First-principles data

| compound | space group | functional | remark | result |
|---|---|---|---|---|
| Ca2N2Se | #15 | HISS | doubtful: it relaxed to a cell whose proportions differ from the given one's by over 8% | unit-cell volume (Z = 4) 388.7 Å³; volume per atom 19.43 Å³ |
| Cs3Rb5O4 | #160 | SevenNet-0 (machine-learned potential) | doubtful: it relaxed to a cell whose proportions differ from the given one's by over 8% | unit-cell volume (hexagonal axes, 36 atoms) 1394 Å³ |
| Pd2Se3 | R-3m | r²SCAN+rVV10 | - | unit-cell volume (hexagonal axes, 30 atoms) 588.7 Å³ |
| BaCeMn2O6 | P4/mmm | PBEsol+U | - | unit-cell volume 114.9 Å³; number of formula units Z 1 |
| Ni2Cu2Al3 | #107 | r²SCAN+rVV10 | - | unit-cell volume (14 atoms) 167.6 Å³ |
| orthorhombic LaRhO3 | - | DFT-PBEsol | - | unit-cell volume 245.1 Å³; number of formula units Z 4 |
| C16H12N2O8PtS4 | #2 | r²SCAN+rVV10 | - | unit-cell volume (43 atoms) 473.0 Å³ |
| Ca3PdSb2 | Pnma | r²SCAN+rVV10 | - | unit-cell volume (Z = 4) 658.1 Å³ |
| Al4B4N7Sb | Pmm2 | rev-vdW-DF2 | - | unit-cell volume (16 atoms) 208.4 Å³; volume per atom 13.03 Å³ |
| Cs2Ba3(P2O7)2 | #19 | DFT (LDA) | - | unit-cell volume 1529 Å³; number of atoms in the cell 92 |
| LaO2 | #38 | DFT-HSE06 | - | unit-cell volume 185.4 Å³; number of atoms in the cell 12 |
| Ni6InSb | #187 | DFT-PBEsol | - | unit-cell volume (Z = 1) 99.24 Å³ |
| NaCaYMgCo3Si3 | #129 | r²SCAN+rVV10 | - | unit-cell volume 369.4 Å³; number of formula units Z 2 |
| Sr8Ca8Y7Ru8AsO48 | #1 | DFT-r2SCAN | - | unit-cell volume 1057 Å³; number of atoms in the cell 80 |
| TaAs | #189 | DFT-r2SCAN | - | unit-cell volume (6 atoms) 119.7 Å³; volume per atom 19.95 Å³ |
| cubic Li3Bi | #225 | DFT-HSE06 | - | unit-cell volume (Z = 4) 296.8 Å³ |
| SrHg2In | #225 | r²SCAN+rVV10 | - | unit-cell volume 414.4 Å³; number of formula units Z 4 |
| Sc2MnBiO6 | R3 | SevenNet-0 (machine-learned potential) | - | unit-cell volume (hexagonal axes, 30 atoms) 383.4 Å³ |
| 9R Li | - | DFT-PBEsol | - | unit-cell volume (hexagonal axes, 9 atoms) 182.4 Å³; volume per atom 20.27 Å³ |
| Mn2AlC | #160 | DFT-r2SCAN | - | unit-cell volume (hexagonal axes, Z = 3) 135.2 Å³ |
| NdTe | #225 | r²SCAN+rVV10 | - | unit-cell volume (8 atoms) 253.4 Å³; volume per atom 31.67 Å³ |
| Tl2ICl | #38 | rVV10 | - | unit-cell volume (8 atoms) 286.4 Å³; volume per atom 35.80 Å³ |
| Hf2Zr2CN3 | #44 | PET-OMAD-S (machine-learned potential) | - | unit-cell volume (Z = 2) 188.7 Å³ |
| tetragonal WSi2 | #139 | DFT-PBE | - | unit-cell volume 82.27 Å³; number of atoms in the cell 6; volume per atom 13.71 Å³ |